{"compound": "3R-ZrCl2", "space_group": "R3m", "method": "Boltzmann transport at a constant relaxation time (r2SCAN's bands fitted to HSE06's, with spin-orbit coupling)", "doping-optimized n-type power factor at 600 K for a 10 fs scattering time [μW/(cm K²)]": 47.0, "peak thermoelectric power factor (PF) for electrons along the most favorable axis at 600 K with a constant relaxation time of 10 fs [μW/(cm K²)]": 48.6, "maximum p-type power factor at 600 K (τ = 10 fs) [μW/(cm K²)]": 32.0, "p-type PF_max (best axis, 600 K, τ = 10 fs) [μW/(cm K²)]": 47.8, "electron m*_cond at n = 10²⁰ cm⁻³ and 600 K [mₑ]": 0.94, "thermopower at 600 K for electron doping of 10²⁰ cm⁻³ within the constant scattering time approximation [uV/K]": -309}